DFT results

| Compound | Symmetry | System | Functional | Result |
|---|---|---|---|---|
| BaF8FeSn2 | P-1 | - | r²SCAN+U and HSE06 | highest polar longitudinal frequency 529 cm-1 |
| Fm-3m Pt(100)/P42/mnm CrO2(110), fit 4 | - | - | r²SCAN+rVV10 | work of separation 1.95 J/m²; shortest distance across 1.95 Å; contact potential -0.272 eV |
| NiPt3S8 | R-3m | +0.8% biaxial strain parallel to (10-10) | HSE06+D3 | theoretical band gap 0.88 eV |
| SrMgAuSn2 | I-4m2 | - | r2SCAN meta-GGA | reflectance (450 nm) 48 %; reflectance (550 nm) 50 %; reflectance (633 nm) 45 %; reflectance (650 nm) 45 % |
| AuGe3Y2 | Fmmm | - | r2SCAN meta-GGA | states at the Fermi level per eV per atom of its element (Y 4d) 0.57; states at the Fermi level per eV per atom of its element (Au 5d) 0.076; states at the Fermi level per eV per atom of its element (Ge 4s) 0.041; states at the Fermi level per eV per atom of its element (Ge 4p) 0.11 |
| C6H16I2N2Pt | C2/c | - | r²SCAN with spin–orbit coupling | valence spin splitting 0.00 meV; valence spin splitting coefficient α 0.00 eV Å; conduction spin splitting 0.00 meV; conduction spin splitting coefficient α 0.00 eV Å |
| AlBa2O5Sc | Cm | - | HSE06 hybrid DFT | theoretical least direct gap 3.31 eV; theoretical band gap with spin-orbit coupling 3.32 eV |
| C10H24Mn2O14 | P-1 | - | r²SCAN+rVV10 | mean electron effective mass 6.40 m_e |